compound  case  method  remark  result
wurtzite ZnO  Mg on the Zn site complexed with S on the O site  PBE0  -  E_b (Mg_Zn[0] + S_O[0] -> (Mg_Zn–S_O)[0], positive = bound) -0.30 eV
zinc-blende GaSb  Zn on the Ga site complexed with a H interstitial  hybrid DFT (HSE06)  the host may rearrange around H_i(-1)  E_b (Fermi level at the conduction band minimum, positive = bound) 0.00 eV